Simulation summary

Formula, Space group, Theory, Result
TiCu2, Cmcm, r2SCAN, cell volume V 156.7 Å³; number of formula units Z 4
Zn3SeTe2, F222, Stillinger-Weber (force field), unit cell volume 636.0 Å³; number of formula units Z 4; volume per atom 26.50 Å³
Mn2ZnO8, P-3, r2SCAN+rVV10, volume of the conventional unit cell (Z = 1) 146.3 Å³
Hf4CN, I-4m2, PBEsol, cell volume V 187.9 Å³; number of formula units Z 2
MoSnO5, P-1, r2SCAN, cell volume (14 atoms) 166.2 Å³
HfHgBr6, R-3, LDA, unit-cell volume (hexagonal axes) 649.6 Å³; number of atoms in the cell 24
ZnIr2Co, P-6m2, r2SCAN, unit cell volume (4 atoms) 53.36 Å³; volume per atom 13.34 Å³
RuRb3F6, I4/mmm, MACE-MPA-0 (machine-learned potential), volume of the unit cell 417.8 Å³; number of atoms in the cell 20; volume per atom 20.89 Å³